Hf2MnIr2PtAl2 [P-4m2]; r²SCAN; cell volume V: 122.4 Å³; number of formula units Z: 1